Simulation summary

compound & method & remark & energy of formation [eV per atom] \\
\hline
glassy Si$_{0.63}$La$_{0.27}$Sc$_{0.1}$O$_{1.32}$N$_{0.33}$ & r2SCAN & a learned potential made the glass & -2.825 \\
glassy 93SiO$_2$·7Sc$_2$O$_3$ & r2SCAN & a learned potential made the glass & -2.995 \\
glassy 51.1SrO-40.2SiO$_2$-8.7Ta$_2$O$_5$ (mol%) & r2SCAN & a learned potential made the glass & -3.145 \\
amorphous Al54Mg28Ti10Si8 oxide & r2SCAN & a learned potential made the glass & -3.061 \\
glassy 66SiO$_2$-34MgO (mol%) & r2SCAN & a learned potential made the glass & -2.906 \\
amorphous Si52Y42Al6 oxynitride with 12% N & r2SCAN & a learned potential made the glass & -3.062 \\
glassy 51.8Al$_2$O$_3$-23.7Sc$_2$O$_3$-15.8TiO$_2$-8.8SiO$_2$ (mol%) & r2SCAN & a learned potential made the glass & -3.265 \\
glassy 36.8Al$_2$O$_3$-31.6Y$_2$O$_3$-24.6SiO$_2$-7Ta$_2$O$_5$ (mol%) & r2SCAN & a learned potential made the glass & -3.345 \\